First-principles data

compound	symmetry	functional	result
PaBr4F	I4/m, tetragonal	r2SCAN+rVV10	mean Bader basin volume (Pa) 18.4 Å³; mean Bader basin volume (Br) 40.1 Å³; mean Bader basin volume (F) 16.2 Å³
YRhBN	P4/nmm	r²SCAN	mean Bader basin volume (Y) 13.5 Å³; mean Bader basin volume (Rh) 16.0 Å³; mean Bader basin volume (B) 5.5 Å³; mean Bader basin volume (N) 15.7 Å³
La2SiP	Cmcm, orthorhombic	r2SCAN+rVV10	mean Bader basin volume (La) 24.0 Å³; mean Bader basin volume (Si) 27.9 Å³; mean Bader basin volume (P) 32.4 Å³
BaSc2F8	C2/m, monoclinic	r²SCAN	mean Bader basin volume (Ba) 21.5 Å³; mean Bader basin volume (Sc) 8.1 Å³; mean Bader basin volume (F) 12.2 Å³